r2SCAN+rVV10 gives Li₂TiCl₆ (space group R-3, No. 148) an E_form of -2.00 eV per atom.

r²SCAN predicts that AgMgPO₄ (space group I-4, No. 82) has a F_vib(50 K) of 81 meV/atom, a F_vib(100 K) of 78 meV/atom, a F_vib(200 K) of 67 meV/atom, a F_vib(298 K) of 48 meV/atom, a F_vib(600 K) of -42 meV/atom and a F_vib(1000 K) of -213 meV/atom.

TPSSh gives CuHg₂GaTe₂S₂ (space group P1, No. 1) a theoretical E_gap of 0.48 eV.

r2SCAN with HSE06 band edges gives a Zn vacancy defect in LaYZn₂As₂O₂ (space group P4mm, No. 99) (remark: further charges may be stable) a (0/2-) transition level above the valence band of 0.14 eV and a (0/2-) transition level below the conduction band of 1.43 eV.

HSE06 gives BeGeN₂ (space group Pna2₁, No. 33) a V/N of 9.1 Å³ per atom.

r²SCAN predicts that a small hole polaron in RhSbSe (space group P2₁3, No. 198) (remark: no self-trapped carrier was found) has a trapping energy E_trap of 0.00 eV.

r2SCAN+rVV10 predicts that the 1T-TaS₂–single-layer Bi₂Te₃ interface has an unrelaxed work of adhesion of 0.276 J m-2, an interlayer distance of 3.32 Å and a work function Φ of the contact of 5.21 eV.

r²SCAN gives Ca5Ag3 (space group P63/mcm) a (ρλ)_max (worst transport axis) of 25.5 ×10⁻¹⁶ Ω m².

r²SCAN gives SrNi₃As₂ (space group C2/m, No. 12) a reflectance at 450 nm of 40 %, a reflectance at 550 nm of 45 %, a reflectance at 633 nm of 47 % and a reflectance at 650 nm of 47 %.

r²SCAN predicts that Cu2ZnSnSe3Te (space group Cm) has a cell length a of 8.232 Å, a b-axis lattice constant of 8.172 Å and a c of 7.110 Å.

r2SCAN + spin-orbit coupling predicts that C₁₂H₁₂FNO₃ (space group P-1, No. 2) has a spin splitting ΔE_VB of 0.00 meV, a valence-band spin-splitting coefficient α of 0.00 eV Å, a spin-splitting energy ΔE (CB) of 0.00 meV and a spin-splitting parameter α of the conduction band of 0.00 eV Å.

HSE06 gives Ca-site Co in lime (CaO) a (+/0) donor level above the valence band of 1.31 eV, a (+/0) donor level below the conduction band of 4.01 eV, a (0/-) acceptor level above the valence band of 3.83 eV and a (0/-) acceptor level below the conduction band of 1.49 eV.

r2SCAN with HSE06 band edges predicts that the O self-interstitial in zincospiroffite (Zn₂Te₃O₈) (in the growth that favours it most) (remark: further charges may be stable) has a ΔH_f (E_F = E_VBM + E_g/2) of 1.16 eV.

r²SCAN gives SrCa₂AsN (space group P4/mmm, No. 123) a slope of E_g versus pressure of -8.7 meV/GPa, a theoretical band gap volume deformation potential of 0.53 eV, a theoretical hydrostatic deformation potential of the lowest direct gap (dE/d ln V) of 0.53 eV and a K of 60.9 GPa.

PBEsol gives TaCo₃S₄ (space group P-43m, No. 215) (remark: not the ground state; doubtful: the run may have ended in a false, metastable or unconverged electronic or spin state) a density of states N(E) averaged over approximately E_F ± 0.2 eV of 0.930 states/eV per atom, a spin polarisation in the vicinity of the Fermi level of -46.70 %, a modulus of rigidity (Hill average) of 22.53 GPa, a modulus of elasticity (Hill average) of 55.68 GPa, an elastic constant C11 of 94.43 GPa and an elastic constant C12 of 5.43 GPa.

HSE06 predicts that the (010) surface of V₄OF₁₁ (space group P1, No. 1) (2 F termination above V₂OF, from the bulk band edges) has a surface ionization potential (IP) of 8.64 eV.